First-principles data

Q: What does HSE06 hybrid DFT give for tristrontium tungstate (Sr$_3$WO$_6$) (space group C2/m, monoclinic)?
A: The ion-clamped dielectric constant is 3.73, the index of refraction (n) is 1.93, the optical anisotropy Δn is 0.012, the below-bandgap Fresnel reflectance is 0.101 and the electronic contribution to the polarizability is 16.9 Å³ per formula unit.

Task: estimate the r2SCAN with HSE06 band edges result for N incorporated on the O sublattice in pectolite (NaCa$_2$Si$_3$O$_8$(OH)) (site 2i at 0.23 0.59 0.6).
Answer: 0–0 transition energy for electron capture starting from charge state 0 3.92 eV, Franck-Condon shift d$_{FC}$ for capture of an electron by a center of charge 0 1.43 eV, average phonon energy for electron capture in charge state 0 95 meV, Huang–Rhys factor (lower bound) for electron capture in the 0 charge state 15.1, classical NMP barrier (e⁻ capture, initial charge state 0) 1.08 eV and peak photon energy emitted if electron capture by the 0 charge state is radiative 2.49 eV

Task: estimate the r2SCAN meta-GGA result for Ag8 Cu2 Mn1 (space group C2/m, monoclinic).
Answer: total magnetic moment per atom 0.40 Bohr magnetons per atom

Task: estimate the r2SCAN+rVV10 result for P2$_1$3 ruthenium monosilicide (110) on top of Pmc2$_1$ ScAlN$_2$(110) [wurtzite (10-10)], fit 2.
Answer: ideal work of separation (W$_{sep}$) 2.85 J/m2, closest atomic contact across the interface 1.75 angstrom and interfacial dipole energy 2.38 eV